First-principles data

cubic Cs2LiScCl6 (Fm-3m, #225) by r2SCAN+rVV10 => net magnetization 0.00 Bohr magnetons per atom
tetragonal K2PdH4 (I4/mmm, #139) by r2SCAN+rVV10 => net magnetization 0.00 Bohr magnetons per atom
tetragonal YCuOSe (P4mm, #99) by r2SCAN+rVV10 => net magnetization 0.00 Bohr magnetons per atom
trigonal YbZn2P2 (P-3m1, #164) by r2SCAN => net magnetization 0.00 Bohr magnetons per atom
monoclinic Cs4MgIBr5 (Cc, #9) by r2SCAN => net magnetization 0.00 Bohr magnetons per atom
rhombohedral RbLuO2 (R-3m, #166) by PBE => net magnetization 0.00 Bohr magnetons per atom
tetragonal CeCd(PO4)2 (I-4m2, #119) by r2SCAN+rVV10 => net magnetization 0.00 Bohr magnetons per atom
cubic WOs2Be (Fm-3m, #225) by r2SCAN => net magnetization 0.00 Bohr magnetons per atom
orthorhombic SrEuPt2 (Cmcm, #63) by r2SCAN => net magnetization 0.00 Bohr magnetons per atom
monoclinic BP4S3Br3 (P2_1/m, #11) by r2SCAN+D4 => net magnetization 0.00 Bohr magnetons per atom
AgPtF6 (C2/c) by r2SCAN => net magnetization 0.00 Bohr magnetons per atom
orthorhombic La2PtAu (Amm2, #38) by r2SCAN => net magnetization 0.00 Bohr magnetons per atom